Calculated properties

r2SCAN meta-GGA predicts that La2Ag5Zn12 (space group R-3m) has an average volume per atom of 17.4 Å3/atom.
r2SCAN + SOC predicts that electrons in K2P2S6 (space group Immm) has a S at carrier concentration 1e+18 cm⁻³ and T = 600 K of -654 uV/K, a S at carrier concentration 1e+19 cm⁻³ and T = 600 K of -456 uV/K, a S at carrier concentration 1e+20 cm⁻³ and T = 600 K of -261 uV/K and a S at carrier concentration 1e+21 cm⁻³ and T = 600 K of -84 uV/K.
r2SCAN meta-GGA gives Sc6InAs2Te3 (space group C2/m) an average volume per atom of 23.8 Å3/atom.
HSE06 + SOC gives holes in cubic double perovskite barium magnesium tungstate a S at carrier concentration 1e+18 cm⁻³ and T = 900 K of 858 uV/K, a S at carrier concentration 1e+19 cm⁻³ and T = 900 K of 660 uV/K, a S at carrier concentration 1e+20 cm⁻³ and T = 900 K of 462 uV/K and a S at carrier concentration 1e+21 cm⁻³ and T = 900 K of 264 uV/K.
r2SCAN+rVV10 predicts that glassy La0.52Al0.31Zr0.17O1.585 (remark: a learned potential made the glass) has a dens. of 5.299 g/cm3, an elastic modulus of 91.589 GPa, a mean cation coordination number of 5.784, an average bond length of 2.258 angstrom and a formation energy of -3.578 eV per atom.
r2SCAN meta-GGA gives CaRh6As4 (space group P-6m2) a resistivity ρ_a at T = 300 K of 62 μΩ·cm and a resistivity ρ_c at T = 300 K of 66 μΩ·cm.
r2SCAN meta-GGA predicts that Zr5Fe4Ag (space group P4/mmm) has an average volume per atom of 17.1 Å3/atom.
r2SCAN meta-GGA gives UNiGe (space group Pnma) a bulk modulus B_0 of 94 GPa.
r2SCAN+rVV10 with HSE06 band edges predicts that a C dopant on a Sb site in Ga4GeSb2Te (space group I-42m) (under the most favorable growth conditions for the defect) has a defect formation energy ΔH_D,q (q = 0, E_F = E_V) of 2.19 eV and a defect formation energy ΔH_D,q (q = -1, E_F = E_V) of 2.21 eV.
r2SCAN meta-GGA gives Sr2ZnCoO2S2 (space group P3m1) a zinc electric field gradient (V_zz) of -7.12 ×10²¹ V/m², an electric field gradient asymmetry η at the zinc nucleus of 0.00, a Zn NQCC (absolute value) of 21.0 MHz, a highest ν_NQR(Zn) of 6.30 MHz, a cobalt electric field gradient (V_zz) of 2.83 ×10²¹ V/m² and an electric field gradient asymmetry η at the cobalt nucleus of 0.31.
DFT (PBEsol) predicts that TaAl (space group P-6m2) has an average volume per atom of 16.8 Å3/atom.
HSE06 hybrid DFT predicts that CoAu2CuSn2 (space group Immm) (remark: not the ground state) has a magnetic moment of 0.32 μB per atom.
r2SCAN+rVV10 gives Y7FeBr12 (space group P-1) an E above hull of 0.0 meV per atom, a cohesive energy E_c of 4.41 eV per atom and a crystallographic density D_x of 4.50 g/cm3.
r2SCAN+rVV10 predicts that MgMn3Te4 (space group P-4m2) has an E above hull of 25 meV per atom, a cohesive energy E_c of 3.44 eV per atom, a crystallographic density D_x of 4.61 g/cm3 and an E_form (SOC) of -0.649 eV per atom.
r2SCAN meta-GGA gives Ni2B (space group Cmce) a shear modulus of 50.7 GPa and a Young's modulus E of 143 GPa.
r2SCAN meta-GGA predicts that LiSbS2 (space group R-3) has a m_h* (ab plane) of 1.1 m0 and an effective mass of holes in the c direction of 0.87 m0.